DFT results

At the r²SCAN level, CaZnGa4 [Cmcm] shows an interband ε2 at 3 eV of 14 and an interband ε2 at 5 eV of 4.3.

According to r²SCAN, HfTiPdCu [P4mm] has an interband ε2 at 0.5 eV of 16, an interband ε2 at 0.75 eV of 36, an interband ε2 at 1 eV of 47, an interband ε2 at 1.25 eV of 44, an interband ε2 at 1.5 eV of 25 and an interband ε2 at 2 eV of 22.

At the r²SCAN level, CaAuGaAl [Amm2] shows an interband ε2 at 3 eV of 15 and an interband ε2 at 5 eV of 5.0.

At the r²SCAN level, Rh2Pt [P-3m1] shows an interband ε2 at 3 eV of 14 and an interband ε2 at 5 eV of 4.0.

According to r²SCAN, Pr2Pd3Ge5 [Ibam] has an interband ε2 at 3 eV of 13 and an interband ε2 at 5 eV of 8.2.

According to r²SCAN, BaPdPtZn [R3m] has an interband ε2 at 3 eV of 8.9 and an interband ε2 at 5 eV of 4.6.

According to r²SCAN, NiCu3 [P2/m] has an interband ε2 at 3 eV of 8.4 and an interband ε2 at 5 eV of 5.7.

At the r²SCAN level, Y2Ni6SiB [R-3m] shows an interband ε2 at 0.5 eV of 63, an interband ε2 at 0.75 eV of 68, an interband ε2 at 1 eV of 58, an interband ε2 at 1.25 eV of 37, an interband ε2 at 1.5 eV of 26 and an interband ε2 at 2 eV of 14.

According to r²SCAN, Ba2RhIn2 [C2/m] has an interband ε2 at 3 eV of 8.0 and an interband ε2 at 5 eV of 4.4.

At the r²SCAN level, Sr6PdZn5 [Cmmm] shows an interband ε2 at 0.5 eV of 57, an interband ε2 at 0.75 eV of 28, an interband ε2 at 1 eV of 19, an interband ε2 at 1.25 eV of 12, an interband ε2 at 1.5 eV of 7.4 and an interband ε2 at 2 eV of 7.5.

According to r²SCAN, Ba2In3Ge2 [C2/m] has an interband ε2 at 0.5 eV of 65, an interband ε2 at 0.75 eV of 56, an interband ε2 at 1 eV of 44, an interband ε2 at 1.25 eV of 36, an interband ε2 at 1.5 eV of 29 and an interband ε2 at 2 eV of 21.

According to r²SCAN, Y2Pd5Au [Pbam] has an interband ε2 at 0.5 eV of 3.5, an interband ε2 at 0.75 eV of 1.4, an interband ε2 at 1 eV of 2.6, an interband ε2 at 1.25 eV of 7.6, an interband ε2 at 1.5 eV of 13 and an interband ε2 at 2 eV of 27.